DFT results

| formula | space group | functional | remark | direct absorption onset at α = 1 μm⁻¹ [eV] | calculated absorption onset energy minus bandgap [eV] | direct absorption onset at α = 10 μm⁻¹ [eV] | α_dir(589 nm) [per μm] | limiting efficiency of a 0.5-micrometre-thick solar cell based on the direct absorption spectrum [%] |
|---|---|---|---|---|---|---|---|---|
| triclinic Nd2Cu(SO4)2(TeO3)2 | No. 2 | r2SCAN shifted to the HSE06 gap | 4f levels left out | 4.63 | 0.26 | 4.68 | 0.00 | 0.0 |
| orthorhombic Rb2LiBaCl5 | No. 36 | r2SCAN+rVV10 shifted to the HSE06 gap | - | 6.51 | 0.10 | 7.30 | 0.00 | 0.0 |
| triclinic KMnMo2O8 | No. 2 | r2SCAN+U shifted to the HSE06 gap | - | 3.28 | 0.10 | 4.62 | 0.00 | 1.3 |
| AgSO3 | P21/c | r2SCAN shifted to the HSE06 gap | - | 5.05 | 0.23 | 5.83 | 0.00 | 0.0 |
| rhombohedral K2BeMnCl6 | No. 155 | r2SCAN+U+rVV10 shifted to the HSE06 gap | - | 5.57 | 0.61 | 6.59 | 0.00 | 0.0 |
| K2IrCuH6 | P-3m1 | r2SCAN shifted to the HSE06 gap | - | 3.46 | 0.30 | 3.54 | 0.00 | 1.9 |
| monoclinic BaCd(SO4)2 | No. 12 | r2SCAN shifted to the HSE06 gap | - | 7.26 | 0.91 | 7.64 | 0.00 | 0.0 |
| RbKMgH4 | Cmcm | r2SCAN shifted to the HSE06 gap | - | 4.72 | 0.34 | 5.01 | 0.00 | 0.0 |